First-principles data

| compound | symmetry | functional | result |
|---|---|---|---|
| CsAlBr4 | Pnma | r2SCAN+rVV10 | mean Bader charge (Cs) 0.88 e; mean Bader charge (Al) 2.37 e; mean Bader charge (Br) -0.81 e |
| Ba4HfN4 | P-1 | r²SCAN | mean Bader charge (Ba) 1.31 e; mean Bader charge (Hf) 2.13 e; mean Bader charge (N) -1.84 e |
| SrYSn6 | P4/mmm | r²SCAN | mean Bader charge (Sr) 1.29 e; mean Bader charge (Y) 1.56 e; mean Bader charge (Sn) -0.47 e |
| Cu2Rh3Y | #191 | r²SCAN | mean Bader charge (Y) 1.86 e; mean Bader charge (Rh) -0.57 e; mean Bader charge (Cu) -0.08 e |